DFT results

We ran r²SCAN on BaAg<sub>2</sub>Sn<sub>2</sub> (I4/mmm, No. 139) and found that its percent expansion of the a axis for 1% volume expansion is 0.36 and its percent change in lattice parameter c per 1% change in volume is 0.29.

We ran r²SCAN on CuCrS<sub>2</sub> (R3m, No. 160) and found that its percent expansion of the a axis for 1% volume expansion is 0.40 and its percent change in lattice parameter c per 1% change in volume is 0.21.

When 6R-PbI2 (R-3m) is calculated with r2SCAN+rVV10, the percent expansion of the a axis for 1% volume expansion is 0.27 and the percent change in lattice parameter c per 1% change in volume is 0.47.

We ran r²SCAN on Ca2Pd2Al (C2/c) and found that its percent expansion of the a axis for 1% volume expansion is 0.30, its Δb/b (%) per 1% ΔV/V is 0.40 and its percent change in lattice parameter c per 1% change in volume is 0.27.

When YCo4B4 (P42/nmc) is calculated with r²SCAN, the percent expansion of the a axis for 1% volume expansion is 0.34 and the percent change in lattice parameter c per 1% change in volume is 0.32.

When Ba<sub>2</sub>MnO<sub>3</sub> (C2/c, No. 15) is calculated with r2SCAN+U, the percent expansion of the a axis for 1% volume expansion is 0.62, the Δb/b (%) per 1% ΔV/V is 0.19 and the percent change in lattice parameter c per 1% change in volume is 0.18.

We ran r2SCAN+rVV10 on BaAg<sub>2</sub>Te<sub>2</sub> (Pnma, No. 62) and found that its percent expansion of the a axis for 1% volume expansion is 0.42, its Δb/b (%) per 1% ΔV/V is 0.28 and its percent change in lattice parameter c per 1% change in volume is 0.30.

We ran r²SCAN on SrP<sub>2</sub> (P2<sub>1</sub>/c, No. 14) and found that its percent expansion of the a axis for 1% volume expansion is 0.33, its Δb/b (%) per 1% ΔV/V is 0.43 and its percent change in lattice parameter c per 1% change in volume is 0.31.